Computed values

| crystal | space group | functional | result |
|---|---|---|---|
| Cs₂TeF₆ | P6₃mc, hexagonal | r²SCAN | electron effective mass 1.50 m_e |
| Y₂Rh₃Cu | R3̄m, rhombohedral | r²SCAN | volume 17.2 Å³/atom |